Crystal  Symmetry  Method  Result  measured
MoTiLaCaO₆  P2₁, No. 4  r²SCAN+U  density ρ 5.63 g cm⁻³; energy above the lowest-energy combination of other phases -1 meV atom⁻¹  -
ZrCoPd2  Pm  r2SCAN  density ρ 9.78 g cm⁻³; energy above the lowest-energy combination of other phases 85 meV atom⁻¹; energy of cohesion 5.20 eV/atom; density of states at the Fermi energy 0.42 per eV per atom  -
CuMgBa  P-6m2, No. 187  r2SCAN  density ρ 4.017 g cm⁻³; mean nearest-neighbor separation 3.032 Å; unit-cell parameter a 4.728 Å; c 4.809 Å; average of the 3 shortest interatomic distances from the Cu site 2.729 Å  -
scheelite-type LaAsO₄  -  r2SCAN  density ρ 5.77 g cm⁻³; energy above the lowest-energy combination of other phases 8 meV atom⁻¹; energy of cohesion 5.60 eV/atom  -
CaMg14VO16  P4/mmm  r²SCAN+U  density ρ 3.68 g cm⁻³; energy above the lowest-energy combination of other phases 43 meV atom⁻¹  -
PaAs  Fm-3m  r²SCAN+rVV10  density ρ 10.63 g cm⁻³; energy above the lowest-energy combination of other phases -152 meV atom⁻¹; energy of cohesion 6.15 eV/atom; density of states at the Fermi energy 0.80 per eV per atom  -
Zn₁₇Lu₂  R-3m, No. 166  r2SCAN  density ρ 8.43 g cm⁻³; energy above the lowest-energy combination of other phases -8 meV atom⁻¹; energy of cohesion 2.01 eV/atom; density of states at the Fermi energy 0.21 per eV per atom  -
Zr2N2Po  P63/mmc  HSE06  density ρ 8.11 g cm⁻³; energy above the lowest-energy combination of other phases 66 meV atom⁻¹  -
Al₂SrLi  Cmcm, No. 63  r²SCAN+rVV10  density ρ 2.61 g cm⁻³; energy above the lowest-energy combination of other phases 74 meV atom⁻¹; energy of cohesion 2.94 eV/atom; density of states at the Fermi energy 0.33 per eV per atom  -
cubic MgO₂  -  r²SCAN+U  density ρ 3.31 g cm⁻³  density = 3.3 g/cm³
Ti₄Mg₃CaO₁₂  Im-3, No. 204  r²SCAN+U  density ρ 4.00 g cm⁻³; energy above the lowest-energy combination of other phases 65 meV atom⁻¹  -
CuEr₅S₄  C2/m, No. 12  r²SCAN+rVV10  density ρ 8.36 g cm⁻³; energy above the lowest-energy combination of other phases 18 meV atom⁻¹; density of states at the Fermi energy 0.39 per eV per atom  -